{"formula": "tetragonal SrBe₂N₂", "sg": "I4/mcm", "case": "(100)-oriented surface, 5.6 Å film", "xc": "DFT-HSE06", "surface energy γ [J/m2]": 2.1}
{"formula": "monoclinic Pb₄O₂SBr₂", "sg": "C2/m", "case": "(010)-oriented surface, 4.1 Å film", "xc": "DFT (LDA)", "remark": "doubtful: it includes the strain energy of another functional's geometry", "surface energy γ [J/m2]": 0.4}
{"formula": "orthorhombic SrMoO₄", "sg": "Cmcm", "case": "(100)-oriented surface, 11.4 Å film", "xc": "HSE12", "remark": "doubtful: it includes the strain energy of another functional's geometry", "surface energy γ [J/m2]": 0.2}
{"formula": "monoclinic Cu₂HgGeTe₃S", "sg": "Cm", "case": "(201̄)-oriented surface", "xc": "r2SCAN+rVV10", "surface energy γ [J/m2]": 0.5}
{"formula": "monoclinic YO(OH)", "case": "(001)-oriented surface, outermost layer O, subsurface H", "xc": "DFT-r2SCAN", "surface energy γ [J/m2]": 0.4}
{"formula": "PSe2", "sg": "P21", "case": "(010) surface", "xc": "r2SCAN+rVV10", "surface energy γ [J/m2]": 0.2}
{"formula": "rhombohedral Pd₂₀Sb₇", "sg": "R3̄", "case": "(022̄1)-oriented surface", "xc": "r2SCAN+rVV10", "surface energy γ [J/m2]": 1.6}
{"formula": "triclinic Y₂V₂O₇", "sg": "P1̄", "case": "(011̄)-oriented surface, outermost layer O, subsurface 2 V", "xc": "r2SCAN+U", "surface energy γ [J/m2]": 0.9}
{"formula": "tetragonal YCu₂Ga₂", "sg": "P4/nmm", "case": "(100)-oriented surface, 4.0 Å film", "xc": "DFT-PBEsol", "surface energy γ [J/m2]": 1.4}
{"formula": "Mo3Zn", "sg": "Pm-3n", "case": "(321) surface", "xc": "DFT-r2SCAN", "surface energy γ [J/m2]": 2.9}
{"formula": "orthorhombic Cu₂ZnSiTe₂S₂", "sg": "Fmm2", "case": "(111)-oriented surface", "xc": "r2SCAN+rVV10", "surface energy γ [J/m2]": 0.5}
{"formula": "jeppeite (K2Ti6O13)", "sg": "C2/m", "case": "(20-1) surface, ending in K (out of KO) over O, O (out of KO) and Ti", "xc": "DFT-r2SCAN", "surface energy γ [J/m2]": 0.8}
{"formula": "orthorhombic Ta₃NiB₃", "sg": "Cmcm", "case": "(112)-oriented surface, no spin", "xc": "DFT-r2SCAN", "surface energy γ [J/m2]": 3.7}
{"formula": "chalcopyrite CdSnAs2", "sg": "I-42d", "case": "(103) surface", "xc": "DFT-r2SCAN", "surface energy γ [J/m2]": 0.6}
{"formula": "Co4Ga3Ge", "sg": "P4/mmm", "case": "(110) surface, 4.0 Å film", "xc": "DFT-HSE06", "remark": "doubtful: it includes the strain energy of another functional's geometry", "surface energy γ [J/m2]": 0.7}
{"formula": "tetragonal Sr₂Mn₂OSe₂F₂", "sg": "I4/mmm", "case": "(105)-oriented surface", "xc": "DFT-r2SCAN", "remark": "may be polar", "surface energy γ [J/m2]": 0.8}
{"formula": "monoclinic Bi₃FeMo₂O₁₂", "sg": "C2/c", "case": "(010)-oriented surface", "xc": "r2SCAN+U", "surface energy γ [J/m2]": 0.6}
{"formula": "orthorhombic V₃CoNi₂Si₃", "sg": "Pnma", "case": "(010)-oriented surface", "xc": "DFT-r2SCAN", "surface energy γ [J/m2]": 2.6}
{"formula": "rhombohedral Sc₁₅VRu₈OsPt₇", "sg": "R3m", "case": "(202̄5)-oriented surface", "xc": "DFT-r2SCAN", "surface energy γ [J/m2]": 2.1}
{"formula": "Cu5O4(PO4)2", "sg": "P-1", "case": "(100) surface, ending in O (out of 3 O) over O, half a plane of P, 2 O (out of 3 O) and O", "xc": "DFT-r2SCAN", "surface energy γ [J/m2]": 0.7}
{"formula": "tetragonal NiCu₄", "sg": "I4/mmm", "case": "(101)-oriented surface, 9.9 Å film", "xc": "DFT-HSE06", "remark": "doubtful: it includes the strain energy of another functional's geometry", "surface energy γ [J/m2]": 1.7}
{"formula": "tetragonal HfAlC₂", "sg": "P4/mmm", "case": "(110)-oriented surface, 11.3 Å film", "xc": "optB88-vdW", "remark": "doubtful: it includes the strain energy of another functional's geometry", "surface energy γ [J/m2]": 1.6}
{"formula": "Lu6Mn23", "sg": "Fm-3m", "case": "(110) surface", "xc": "DFT-r2SCAN", "surface energy γ [J/m2]": 1.7}
{"formula": "monoclinic Ta₃MoAs₃P", "sg": "Cm", "case": "(010)-oriented surface, 6.7 Å film", "xc": "DFT-r2SCAN", "surface energy γ [J/m2]": 2.3}
{"formula": "rhombohedral Al₂(CN₂)₃", "sg": "R3̄c", "case": "(101̄1)-oriented surface", "xc": "r2SCAN+rVV10", "surface energy γ [J/m2]": 0.8}
{"formula": "tetragonal Pd₄Au₄Cd", "sg": "I4/mmm", "case": "(411)-oriented surface", "xc": "DFT-r2SCAN", "surface energy γ [J/m2]": 1.3}
{"formula": "tetragonal ZrNi₂Al₅", "sg": "I4/mmm", "case": "(001)-oriented surface, no spin", "xc": "DFT-r2SCAN", "surface energy γ [J/m2]": 2.0}
{"formula": "rhombohedral YBiZrO₄Se", "sg": "R3m", "case": "(112̄3)-oriented surface", "xc": "r2SCAN+rVV10", "surface energy γ [J/m2]": 0.9}
{"formula": "MnCuGa", "sg": "P63/mmc", "case": "(11-24) surface", "xc": "DFT-r2SCAN", "surface energy γ [J/m2]": 1.4}
{"formula": "petedunnite (CaZnSi2O6)", "sg": "C2/c", "case": "(11-1) surface, ending in Si over 2 O", "xc": "DFT-r2SCAN", "surface energy γ [J/m2]": 1.1}
{"formula": "monoclinic MgTiV₂O₈", "sg": "C2/m", "case": "(112)-oriented surface", "xc": "DFT-r2SCAN", "surface energy γ [J/m2]": 0.6}
{"formula": "dolomite-type MnSn(BO₃)₂", "case": "(011̄2)-oriented surface, outermost layer a half layer of O, subsurface a half layer of B₂O₂, a half layer of O and MnSn", "xc": "r2SCAN+U", "surface energy γ [J/m2]": 1.0}